Crystal	Symmetry	Case	Functional	Remark	Result	experimental value
MgAgF4	P2_1/c	(001) surface, 5.4 Å slab	HSE12	-	electron work function 7.48 eV	-
AgBiW2O8	I-4	(112) surface, ending in O over 2 O and, on the other side, ending in O over O	r2SCAN	-	surface energy averaged over both terminations 0.42 J/m^2; onset of empty surface states below the bulk CB edge 0.15 eV; average isotropic surface stress (positive = tensile) 0.4 N/m	-
Gd4Au2O9	Pbcn	-	r2SCAN	-	Néel temperature TN 5.7 K; T_ord (mean field) 8.8 K; ΘCW -7.9 K; spin wave (SW) bandwidth WSW 0.68 meV; fastest spin-wave speed 0.26 km/s; spin-wave velocity along the slowest direction 0.16 km/s	-
LaRhPt	Imma	-	r2SCAN	-	occupation n_5d per Pt atom 8.9; occupied Pt 5d band centre relative to EF -3.67 eV	-
Ni2SiP	Pbca	-	r2SCAN	-	11 component of the elastic stiffness tensor in Voigt notation 284 GPa; 12 component of the elastic stiffness tensor in Voigt notation 135 GPa; 13 component of the elastic stiffness tensor in Voigt notation 110 GPa; 22 component of the elastic stiffness tensor in Voigt notation 249 GPa; 23 component of the elastic stiffness tensor in Voigt notation 146 GPa; 33 component of the elastic stiffness tensor in Voigt notation 254 GPa	-
amorphous Si24As22Te54	-	-	r²SCAN with HSE06's shift	a learned potential made the glass; this method failed a lab check: Tauc gap, between like materials	computed Tauc optical gap 0.980 eV	-
NbS3	P2_1/c	P dopant on a S site, crystallographic site 4e, x/a = 0.13, y/b = 0.07, z/c = 0.92	r²SCAN+rVV10 with HSE06 band edges	-	300 K emission peak width (FWHM) for capture of a VBM hole by the -1 charge state 0.29 eV	-
Pt9ZnAl2	P4/mmm	-	r2SCAN	-	color coordinate L* 83; CIELAB a* (+ red, − green) -4; CIELAB b* -3; C* value in CIELAB color space 5	-
zircon-type LuVO4	-	-	HSE06+BSE	doubtful	Eb (lowest direct exciton) 1.056 eV; refractive index n at 589 nm with electron-hole interaction 2.199	-
Zr2TaAl	Pmmm	-	r2SCAN	-	E_form -0.19 eV atom⁻¹	-
Al3B8	Fmmm	-	r2SCAN	-	net spin moment 0.00 μB/atom	-
NiAl	Pmmn	-	r2SCAN	-	electron-phonon resistivity at 300 K 7.6 μΩ cm	NiAl (β, Pm-3m): resistivity 8.4 μΩ cm (298 K)